Calculated properties

CsK₂Fe₃(P₂O₇)₂Cl in P1̄ / r2SCAN+U / incompressibility: 46 GPa
Pd(AsF₆)₂ in P1̄ / r2SCAN+rVV10 / incompressibility: 28 GPa
Zr₂PdAu₃ in P4mm / r2SCAN / incompressibility: 164 GPa
tetragonal barium peroxide / r2SCAN / incompressibility: 77 GPa [expt.: bulk modulus 105 GPa]
scandium carbodiimide in C2/m / r2SCAN / incompressibility: 126 GPa
PbCeV₂O₈ in I4̄m2 / r2SCAN+U+rVV10 / incompressibility: 118 GPa
PtGeS₄ in P2/m / r2SCAN+rVV10 / incompressibility: 46 GPa
TiMo₄Co in C2/m / EAM (force field) / incompressibility: 188 GPa
BaPd₄In₂Sn in R3̄m / r2SCAN / incompressibility: 69 GPa
CaAuIn in Pnma / r2SCAN / incompressibility: 65 GPa
Y₃Mg₃RhPtCu in P6̄ / r2SCAN / incompressibility: 80 GPa
AgSc₂S₄ in Fd3̄m / r2SCAN / incompressibility: 72 GPa